DFT results

We ran DFT-r2SCAN on Ga4Al2As3Bi3 [No. 156] and found that its volume of the conventional unit cell is 326.9 Å³, its number of formula units Z is 1 and its volume per atom is 27.24 Å³.
When CsSbP2 [Fd-3m] is calculated with DFT (LDA), the volume of the conventional unit cell (32 atoms) is 1444 Å³.
We ran DFT-r2SCAN on CrMoW2N4 [No. 164] (remark: doubtful) and found that its volume of the conventional unit cell (Z = 1) is 77.13 Å³.
When PtAu4 [I4/mmm] is calculated with DFT-r2SCAN, the volume of the conventional unit cell is 170.4 Å³ and the number of atoms in the cell is 10.